Calculated properties

KAmGeS4 (space group P21)
functional: r2SCAN+rVV10
width of the fully spin-polarized energy window below the VBM: 0.58 eV
conduction band edge splitting ΔEc between spin channels: 2.12 eV

Mg₂HgCdTe₄ (space group P3m1, no. 156)
functional: SevenNet-0 (machine-learned potential)
remark: without LO-TO splitting
maximum zone-center phonon frequency (no LO-TO splitting): 245 cm-1

BiCuOSe (space group P4/nmm), Cu on Bi's site, in the growth that favours it most
functional: r2SCAN with HSE06 band edges
remark: further charges may be stable
formation energy with the Fermi level at midgap: 0.42 eV

MnTiO₄ (space group Cmmm, no. 65), wavelength: 193
functional: HSE06
HSE06 refractive index at 193 nm: 2.05
optical birefringence at a wavelength of 193 nm based on the HSE06 electronic structure: 0.513

Mg₃Te₂Se (space group Cc, no. 9), interstitial H (Hᵢ)
functional: DD-RSH-CAM
(+1/−1) defect level above the top of the valence band: 1.87 eV
(+1/−1) defect level below the bottom of the conduction band: 2.06 eV

Ag₂CuIn₂ (space group I4/mmm, no. 139)
functional: vdW-DF3-opt1
density of electronic states g(E) within roughly 0.2 eV on either side of the Fermi level: 0.344 states/eV per atom

ZrWMo (space group I4mm, no. 107)
functional: PBEsol
incompressibility: 201 GPa

CaAl₂Te₄ (space group P4/nbm, no. 125)
functional: HSE06 with spin–orbit coupling
S_undoped(900 K): -466 μV K⁻¹

Y2CoSi2 (space group C2/m)
functional: r2SCAN, for the best-conducting or the mean polarisation
remark: above a zero of ε1 at 0.57 eV that is too damped to count
lowest plasmon resonance energy (max-conductivity or avg. polarization): 15.86 eV

P42/mnm TaO2(100) on P-3m1 MgI2(01-11), fit 3
functional: r2SCAN+rVV10
shortest interatomic distance across the interface: 1.95 Å
interface dipole: -0.125 eV

Tl2CdGeBr6 (space group R3)
functional: r2SCAN+rVV10
effective mass of holes in the a–b plane: 0.83 m₀
hole effective mass along [001]: 0.92 m₀

Sc₄PS₄ (space group I4/m, no. 87)
functional: r2SCAN
cell parameter a: 8.274 Å
c: 5.224 Å

Sr2IrTaO6 (space group C2/m)
functional: r2SCAN with spin–orbit coupling
undoped thermopower S at 900 K with relaxation time inversely proportional to the DOS: -979 μV K⁻¹

Ag₃NiPd₃O₈ (space group C2/m, no. 12)
functional: r2SCAN+U
average partial charge on silver by Bader partitioning: 0.70 e
average partial charge on nickel by Bader partitioning: 1.30 e
average partial charge on palladium by Bader partitioning: 1.35 e
average partial charge on oxygen by Bader partitioning: -0.93 e

Hf₂NbC₂ (space group C2/c, no. 15)
functional: r2SCAN
DOS at EF with SOC: 0.36 per eV per atom
SOC-corrected cohesive energy: 7.53 eV per atom

KCePdSe₃ (space group P2₁/m, no. 11)
functional: r2SCAN+rVV10
orbital-resolved DOS at EF for Ce 5d (eV⁻¹ per Ce atom): 0.052
orbital-resolved DOS at EF for Ce 4f (eV⁻¹ per Ce atom): 0.38
orbital-resolved DOS at EF for Pd 4d (eV⁻¹ per Pd atom): 0.52
orbital-resolved DOS at EF for Se 4p (eV⁻¹ per Se atom): 0.19